{"formula": "tantalum vanadium oxide Ta3VO10", "sg": "P1, No. 1", "xc": "HSE", "mean distance from V to its 6 nearest neighbours [Å]": 1.926}